DFT (r2SCAN) gives BaPdGe (P2₁3) a r2SCAN square-wire resistivity ρ (w = 8 nm, T = 300 K, any SOC correction included) of 99.8 μΩ-cm, a Drude relaxation time at 300 K of 22.0 fs, a phonon-limited resistivity at 77 K from the Ziman formula (r2SCAN, including any spin-orbit correction) of 9.35 μΩ-cm, a ħω_p (r²SCAN) of 2.14 eV, a phonon-limited TCR at 300 K (r2SCAN, including any SOC correction) of 0.350 % per K and a resistivity along the most resistive direction divided by that along the least resistive (r²SCAN, any spin-orbit correction included) of 1.00.